At the r2SCAN meta-GGA level, Y2CoIrGa (No. 44) shows a convex hull distance ΔE_hull of 51 meV atom⁻¹, an E_coh of 5.22 eV per atom, an electronic density of states at the Fermi level N(E_F) of 0.54 per eV per atom, a bare electronic specific heat coefficient γ of 6.35 mJ/(mol K²), a theoretical density of 8.55 g/cm^3 and a DFT+SOC formation energy of -0.634 eV per atom.
According to r2SCAN meta-GGA, FeRh2Pt (No. 25) has a convex hull distance ΔE_hull of 86 meV atom⁻¹, an E_coh of 5.43 eV per atom, an electronic density of states at the Fermi level N(E_F) of 1.13 per eV per atom, a bare electronic specific heat coefficient γ of 10.68 mJ/(mol K²), a theoretical density of 13.64 g/cm^3 and a DFT+SOC formation energy of -0.122 eV per atom.